Computed values

With DD-r²SCANH with spin-orbit coupling, we obtain for NaGaTe2 in #140 a minimum direct energy gap less the fundamental gap with the dielectric-dependent hybrid DD-r²SCANH of 0.27 eV. Calculations on Ba3Zr2O7 in I4/mmm with DD-r²SCANH with spin-orbit coupling yield a minimum direct energy gap less the fundamental gap with the dielectric-dependent hybrid DD-r²SCANH of 0.14 eV. With DD-r²SCANH with spin-orbit coupling, we obtain for CdZn3S4 in P-43m a minimum direct energy gap less the fundamental gap with the dielectric-dependent hybrid DD-r²SCANH of 0.00 eV. With DD-r²SCANH with spin-orbit coupling, we obtain for Li<sub>2</sub>MgNb<sub>4</sub>O<sub>8</sub> in P2/m a minimum direct energy gap less the fundamental gap with the dielectric-dependent hybrid DD-r²SCANH of 0.05 eV.